Q: What does r2SCAN meta-GGA give for Sc3Hf3MnSb2 [P-62m]?
A: The net magnetic moment is 0.27 μB/atom.

Task: estimate the DFT (PBEsol) result for Fe3Mo3Pt2 [R32].
Answer: net magnetic moment 0.40 μB/atom

Q: What does r2SCAN meta-GGA give for Na3PO4 [P213]?
A: The net magnetic moment is 0.00 μB/atom.

Q: What does DFT (PBEsol) give for NaB6 [Pm-3m]?
A: The net magnetic moment is 0.00 μB/atom.

Q: What does HSE06 hybrid DFT give for Cr2Te2BrI [Pmm2] (antiferromagnetic order between adjacent (110) planes)?
A: The net magnetic moment is 0.00 μB/atom.

Q: What does r2SCAN meta-GGA give for Rh6Pt26C [Pm-3m]?
A: The net magnetic moment is 0.40 μB/atom.

Task: estimate the r2SCAN meta-GGA result for Ti3Nb2Mn7 [P-3m1] (remark: the magnetic order is undecided).
Answer: net magnetic moment 0.24 μB/atom

Task: estimate the r2SCAN meta-GGA result for V4O9 [Pnma] (+1.5% axial strain in the [010] direction).
Answer: net magnetic moment 0.15 μB/atom

Q: What does r2SCAN meta-GGA give for Ba2PdIrO6 [C2/m]?
A: The net magnetic moment is 0.00 μB/atom.

Q: What does r2SCAN meta-GGA give for CsCl-type CoSi?
A: The net magnetic moment is 0.46 μB/atom.

Task: estimate the PBEsol+U result for GdNbO4 [C2/c] ((001) in-plane biaxial strain of +3%).
Answer: net magnetic moment 1.17 μB/atom

Q: What does r2SCAN meta-GGA give for Na2Mg(SO4)2 [P-3]?
A: The net magnetic moment is 0.00 μB/atom.